Computed values

* Pb2Hg2S3Se (R3m): MACE-MPA-0+D3(BJ) (machine-learned potential) volume of the unit cell (hexagonal axes, 24 atoms) 568.9 Å³, volume per atom 23.71 Å³
* rhombohedral ErB3O6 (R3): PBE volume of the unit cell (hexagonal axes, Z = 3) 245.7 Å³
* tetragonal GeBi2Se2Te2 (I-4m2): LDA volume of the unit cell (14 atoms) 395.1 Å³, volume per atom 28.22 Å³
* rhombohedral Ti2Nb2MoC5 (R-3m): PBE volume of the unit cell (hexagonal axes, Z = 3) 320.1 Å³
* tetragonal LiCuS (P-42m): PBE volume of the unit cell (12 atoms) 174.9 Å³, volume per atom 14.57 Å³
* monoclinic ZrNb3Si4 (Pm): PET-MAD-S 1.6 (machine-learned potential) volume of the unit cell 126.1 Å³, number of atoms in the cell 8
* Mg5Pt4Au (P4/mmm): r²SCAN volume of the unit cell 158.4 Å³, number of atoms in the cell 10
* cubic Sc4GeTe3 (Pm-3m): MS-B86bl volume of the unit cell (Z = 1) 195.4 Å³
* tetragonal Sc2Ag (I4/mmm): PBEsol volume of the unit cell (6 atoms) 126.2 Å³
* orthorhombic Mg3HfTi2Ag6 (Cmmm): r²SCAN volume of the unit cell 431.5 Å³, number of formula units Z 2
* tetragonal Be2CdPbSe4 (I-4): r2SCAN+rVV10+SOC volume of the unit cell 374.8 Å³, number of formula units Z 2, volume per atom 23.42 Å³
* orthorhombic GeSe (Ibam): vdW-DF-cx volume of the unit cell (Z = 8) 389.8 Å³